Simulation summary

| Crystal | Space group | System | Method | Remark | Result |
|---|---|---|---|---|---|
| tetragonal CuAlSnSe4 | #82 | V_Se defect, growth conditions giving the lowest defect formation energy | r²SCAN+rVV10 with HSE06 band edges | - | formation energy E_f of the defect with charge 0 for a Fermi level at the top of the valence band 1.77 eV |
| PbGe3Te4 | Pm | - | r2SCAN | - | volume per atom 30.7 Å³/atom |
| orthorhombic CuPdSbS3 | #19 | V_Sb defect, growth conditions giving the lowest defect formation energy | r²SCAN with HSE06 band edges | further charges may be stable | formation energy with the Fermi level at midgap 1.52 eV |
| monoclinic PdSe2 | #14 | As_Se defect, growth conditions giving the lowest defect formation energy | r²SCAN+rVV10 with HSE06 band edges | further charges may be stable | formation energy E_f of the defect with charge -1 for a Fermi level at the top of the valence band 1.25 eV |
| rhombohedral Hf2Pd3Au3 | #155 | - | r2SCAN | - | density of states at the Fermi level 0.41 per eV per atom |
| triclinic NiV(BO3)2 | #2 | at a temperature of 600 K | r²SCAN+U | - | median free path ℓ of the phonons that carry heat 11 nm; median vg of heat-carrying phonons 4.3 km/s; κ-weighted median phonon relaxation time 2.3 ps |
| fairfieldite (Ca2Mn(PO4)2·2H2O) | - | - | r²SCAN+U | - | vibrational free energy at 50 K 131 meV/atom; vibrational free energy at 100 K 130 meV/atom; vibrational free energy at 200 K 124 meV/atom; vibrational free energy at 298 K 112 meV/atom; vibrational free energy at 600 K 46 meV/atom; vibrational free energy at 1000 K -88 meV/atom |
| Co3Ni | P63/mmc | -2.4% uniaxial strain along [1-100], other dimensions held | PBEsol+DMFT | - | largest paramagnetic-state d-shell local moment at long times 0.817 μ_B; largest instantaneous d-shell magnetic moment 1.609 μ_B; QP mass enhancement 2.244 |
| trigonal Ba3ScTi2O9 | #164 | - | r2SCAN | - | shear modulus μ 88.5 GPa; modulus of elasticity 222 GPa; Poisson ratio 0.25; D_calc 5.76 g/cm3; bulk modulus B 151 GPa; elastic anisotropy index Aᵁ 0.02 |
| hexagonal Cu6GaSi | #187 | - | r2SCAN | - | free-carrier plasma energy without interband screening 7.39 eV; lowest bare plasma energy over all polarisations 7.03 eV; plasmonic figure of merit −ε′/ε″ at 633 nm 1.4; solar-weighted absorptance of an optically thick sample 26 %; visible light transmittance of a 10 nm film 40 %; average interband ε₂ between 800 and 2500 nm 30 |
| orthorhombic AuBO2 | #69 | - | MACE-MPA-0 (machine-learned potential) | - | min. optical phonon freq. at Γ (imag. as negative) 72.64 cm-1 |
| MgZn7O8 | Cm | interstitial O | r²SCAN with HSE06 band edges | further charges may be stable | (0/+) defect level above the top of the valence band 0.80 eV; (0/+) defect level below the bottom of the conduction band 2.02 eV; (2-/0) defect level above the top of the valence band 2.57 eV; (2-/0) defect level below the bottom of the conduction band 0.24 eV |